Computed values

Zr4In2N (space group I41/amd) by DFT (r2SCAN) -> bulk modulus 123 GPa
Hf2Zr3TiIn2 (space group Fmmm) by PET-OMat-S (machine-learned potential) -> bulk modulus 89 GPa
Tl2Mo2TeO9 (space group No. 15) by r2SCAN+rVV10 -> bulk modulus 37 GPa
ZrTiNi2Ge4 (space group No. 99) by DFT (r2SCAN) -> bulk modulus 132 GPa